compound  case  theory  remark  result
cobalt substitution for tungsten at the WSi$_{2}$(110)/Si(001) interface  1.12×10¹⁴ per cm²  DFT-r2SCAN  another sort of site lies lower; an idealized interface; this method failed its lab check  Φ$_{Bn}$ 0.61 eV; hole barrier height 0.17 eV
ZrCu$_{5}$/F-terminated diamond(111) stack  -  r2SCAN with HSE06 band edges  this method failed its lab check  Schottky barrier Φ$_{n}$ 0.29 eV; Schottky barrier Φ$_{p}$ 5.00 eV